DFT results

1. RuSc6TeSe [P-6, No. 174]: r2SCAN meta-GGA unit cell volume 190.2 Å³, number of atoms in the cell 9, volume per atom 21.14 Å³
2. AlSiCN [Pmn21]: r2SCAN meta-GGA conventional cell volume 249.1 Å³, number of atoms in the cell 24